With HSE06 hybrid DFT, we obtain for VCa3N3 [Cmcm, no. 63] a BTE-calculated κ_latt in the direction of easiest heat flow at 300 K (DFT-HSE06) of 9.09 W/m-K.
Calculations on BaSn(BO3)2 [R-3] with HSE06 hybrid DFT yield a BTE-calculated κ_latt in the direction of easiest heat flow at 300 K (DFT-HSE06) of 5.56 W/m-K.